formula	space group	method	result
CsNa2Li4B7O14	P-1	DFT (r2SCAN)	computed logarithmic volume derivative of the minimum direct bandgap -3.53 eV; bulk modulus of elasticity 55.5 GPa
BaFe2(P2O7)2	C2/c	r2SCAN+U	computed logarithmic volume derivative of the minimum direct bandgap -5.68 eV; log-log slope of magnetic moment versus volume -0.01; bulk modulus of elasticity 61.1 GPa